Calculated properties

| compound | space group | functional | result |
|---|---|---|---|
| PbBi2Te4 | R-3m | HSE06+D3 | unit cell volume (hexagonal axes) 682.9 Å³; number of formula units Z 3 |
| ordered Cd₀.₂Hg₀.₂Zn₀.₆S | R3m, no. 160 | Stillinger-Weber (force field) | unit cell volume (hexagonal axes, 30 atoms) 652.2 Å³ |
| VGaSr₂N₄ | P4mm, no. 99 | PET-OMat-S (machine-learned potential) | unit-cell volume (8 atoms) 114.6 Å³; volume per atom 14.32 Å³ |
| Ni₂Sc₂Ge | C2/c, no. 15 | DFT (r2SCAN) | cell volume (Z = 4) 311.8 Å³ |
| ZnAlNO | Pca21 | MACE-MPA-0 (machine-learned potential) | volume of the conventional unit cell (16 atoms) 181.7 Å³ |
| Al₁₂Os | Im-3, no. 204 | DFT (r2SCAN) | unit cell volume (Z = 2) 416.0 Å³ |
| CBrN | R3m | DFT-LDA | unit cell volume (hexagonal axes) 171.1 Å³; number of atoms in the cell 9 |
| silicon monotelluride (SiTe) | Cmcm, no. 63 | r2SCAN+rVV10 | unit cell volume 496.3 Å³; number of atoms in the cell 16; volume per atom 31.02 Å³ |
| manganese aluminate spinel | Fd-3m, no. 227 | DFT-LDA | volume of the unit cell (56 atoms) 530.3 Å³; volume per atom 9.470 Å³ |
| Ga₂Co | P4/mmm, no. 123 | LAK | unit-cell volume 45.92 Å³; number of formula units Z 1 |
| Ru2O2BrCl3 | C2 | r2SCAN+rVV10 | unit-cell volume (16 atoms) 300.3 Å³; volume per atom 18.77 Å³ |
| Mo₇Ti | P2/m, no. 10 | SevenNet-0 (machine-learned potential) | conventional cell volume 127.5 Å³; number of formula units Z 1 |
| cupric oxide (CuO) | R3m, no. 160 | DFT (r2SCAN) | unit-cell volume (hexagonal axes) 200.8 Å³; number of atoms in the cell 18; volume per atom 11.15 Å³ |
| TiRu₂HfO₈ | Cmmm, no. 65 | DFT (PBEsol) | cell volume 262.0 Å³; number of formula units Z 2; volume per atom 10.92 Å³ |
| AgAuNb | Cmme, no. 67 | DFT (r2SCAN) | unit cell volume 210.1 Å³; number of atoms in the cell 12 |
| Fe₃Co₆Ge₃O₁₆ | C2, no. 5 | DFT (r2SCAN) | cell volume 575.7 Å³; number of formula units Z 2 |
| Ni₄Mo | I4/m, no. 87 | DFT (PBE) | volume of the conventional unit cell (Z = 2) 117.3 Å³; volume per atom 11.73 Å³ |
| TiS | P-6m2 | TM | unit-cell volume 29.30 Å³; number of formula units Z 1; volume per atom 14.65 Å³ |
| Pt₂Zr₂SiGe₃ | Pmm2, no. 25 | DFT-LDA | volume of the unit cell 132.2 Å³; number of formula units Z 1 |
| In₂PdAu | Pm, no. 6 | HSEsol | volume of the conventional unit cell (Z = 1) 74.99 Å³; volume per atom 18.75 Å³ |
| Ga₂La | P6/mmm, no. 191 | RPBE | volume of the unit cell (Z = 1) 75.35 Å³ |
| nickel ferrite (NiFe₂O₄) | I2₁2₁2₁, no. 24 | r2SCAN+U | unit-cell volume 588.6 Å³; number of formula units Z 8 |
| HfVS₄ | I-4, no. 82 | DFT (r2SCAN) | unit cell volume 321.0 Å³; number of formula units Z 2 |
| InCo₂Ge₂ | C2/m, no. 12 | DFT (r2SCAN) | volume of the unit cell (Z = 2) 150.6 Å³; volume per atom 15.06 Å³ |
| Bi₃SbTe₆ | Pm, no. 6 | r2SCAN+D4 | unit-cell volume (10 atoms) 347.9 Å³ |
| Al₃CuRu₂ | Cmmm, no. 65 | hybrid DFT (HSE06) | cell volume 156.7 Å³; number of atoms in the cell 12; volume per atom 13.06 Å³ |
| W2ZrS2Se4 | P3m1 | rev-vdW-DF2 | conventional cell volume 193.0 Å³; number of atoms in the cell 9 |
| La₂Ca₂O₂S₃ | C2/m, no. 12 | DFT-LDA | cell volume 397.7 Å³; number of atoms in the cell 18 |
| wurtzite copper(I) chloride | - | GFN1-xTB (tight binding) | cell volume V (4 atoms) 83.66 Å³ |
| GaAlIn₂O₆ | R3, no. 146 | r2SCAN+D3(BJ) | volume of the unit cell (hexagonal axes) 322.4 Å³; number of formula units Z 3; volume per atom 10.75 Å³ |
| Sr2ZrTiO6 | Fm-3m | WC | unit-cell volume 516.4 Å³; number of formula units Z 4 |
| ordered ZnS₀.₅Se₀.₅ | Cm, no. 8 | Stillinger-Weber (force field) | unit cell volume 341.1 Å³; number of atoms in the cell 16; volume per atom 21.32 Å³ |